Computed values

Sr₆Sb₂AsP in P2₁/c was studied in r²SCAN+rVV10, where its DOS effective mass m_d* of the conduction band equals 0.23 m_e, its conduction-band effective DOS at room temperature equals 2.8e+18 per cm³, its CB1–CB2 separation equals 0.20 eV, its hole effective mass equals 1.4 m_e, its m_h* (DOS) equals 1.4 m_e and its effective density of states in the valence band at room temperature equals 4.2e+19 per cm³.
Sr₂Pa₂O₅Se₂ in I4/mmm was studied in r2SCAN, where its DOS effective mass m_d* of the conduction band equals 8.7 m_e, its conduction-band effective DOS at room temperature equals 6.4e+20 per cm³, its CB1–CB2 separation equals 0.06 eV, its hole effective mass equals 1.1 m_e, its m_h* (DOS) equals 3.5 m_e and its effective density of states in the valence band at room temperature equals 1.7e+20 per cm³.
Within r²SCAN+U, MgCo₅(P₂O₇)₄ in P-1 is found to have a DOS effective mass m_d* of the conduction band of 15 m_e, a conduction-band effective DOS at room temperature of 1.4e+21 per cm³, an energy distance to the next-lowest conduction band with the same spin orientation of 0.35 eV, a m_h* (DOS) of 12 m_e, an effective density of states in the valence band at room temperature of 1.1e+21 per cm³ and a VB1–VB2 splitting in the spin channel of the VBM of 0.41 eV.
Tl₅Br₄F in I4/mmm was studied in r²SCAN+rVV10, where its DOS effective mass m_d* of the conduction band equals 4.1 m_e, its conduction-band effective DOS at room temperature equals 2.1e+20 per cm³, its CB1–CB2 separation equals 0.46 eV, its hole effective mass equals 0.75 m_e, its m_h* (DOS) equals 1.8 m_e and its effective density of states in the valence band at room temperature equals 6.3e+19 per cm³.
Within r²SCAN+rVV10, MgSe (magnesium selenide) in P4₂/mnm is found to have a DOS effective mass m_d* of the conduction band of 0.23 m_e, a conduction-band effective DOS at room temperature of 2.7e+18 per cm³, a CB1–CB2 separation of 1.18 eV, a hole effective mass of 1.4 m_e, a m_h* (DOS) of 2.1 m_e and an effective density of states in the valence band at room temperature of 7.8e+19 per cm³.
Bi₃TiTaO₉ in P2₁ was studied in r2SCAN, where its DOS effective mass m_d* of the conduction band equals 2.5 m_e, its conduction-band effective DOS at room temperature equals 9.9e+19 per cm³, its CB1–CB2 separation equals 0.01 eV, its hole effective mass equals 3.5 m_e, its m_h* (DOS) equals 6.0 m_e and its effective density of states in the valence band at room temperature equals 3.7e+20 per cm³.
Cs₆U₅O₁₂(AsO₄)₄ in P-1 was studied in r2SCAN, where its DOS effective mass m_d* of the conduction band equals 24 m_e, its conduction-band effective DOS at room temperature equals 3e+21 per cm³, its CB1–CB2 separation equals 0.00 eV, its hole effective mass equals 49 m_e, its m_h* (DOS) equals 11 m_e and its effective density of states in the valence band at room temperature equals 8.8e+20 per cm³.
C₁₂H₂₆Br₂N₂O₂ in P-1 was studied in r²SCAN+rVV10, where its DOS effective mass m_d* of the conduction band equals 2.0 m_e, its conduction-band effective DOS at room temperature equals 7.1e+19 per cm³, its CB1–CB2 separation equals 0.41 eV, its hole effective mass equals 4.5 m_e, its m_h* (DOS) equals 7.1 m_e and its effective density of states in the valence band at room temperature equals 4.8e+20 per cm³.
Within r2SCAN, Cs3(B12H12)I in R-3m is found to have a DOS effective mass m_d* of the conduction band of 0.43 m_e, a conduction-band effective DOS at room temperature of 7e+18 per cm³, a CB1–CB2 separation of 0.33 eV, a hole effective mass of 1.8 m_e, a m_h* (DOS) of 11 m_e and an effective density of states in the valence band at room temperature of 9.1e+20 per cm³.
Within r²SCAN+rVV10, C₁₂H₁₄N₂O₃S in P-1 is found to have a DOS effective mass m_d* of the conduction band of 4.9 m_e, a conduction-band effective DOS at room temperature of 2.7e+20 per cm³, a CB1–CB2 separation of 0.35 eV, a hole effective mass of 33 m_e, a m_h* (DOS) of 17 m_e and an effective density of states in the valence band at room temperature of 1.7e+21 per cm³.
AgSiBO4 in I-4 was studied in r2SCAN, where its DOS effective mass m_d* of the conduction band equals 0.51 m_e, its conduction-band effective DOS at room temperature equals 9.1e+18 per cm³, its CB1–CB2 separation equals 4.49 eV, its hole effective mass equals 5.3 m_e, its m_h* (DOS) equals 19 m_e and its effective density of states in the valence band at room temperature equals 2.1e+21 per cm³.
Within r²SCAN+rVV10, C₃₆H₂₀N₁₀O₁₀Pb₂ in P-1 is found to have a DOS effective mass m_d* of the conduction band of 4.6 m_e, a conduction-band effective DOS at room temperature of 2.4e+20 per cm³, a CB1–CB2 separation of 0.02 eV, a hole effective mass of 10 m_e, a m_h* (DOS) of 7.7 m_e and an effective density of states in the valence band at room temperature of 5.3e+20 per cm³.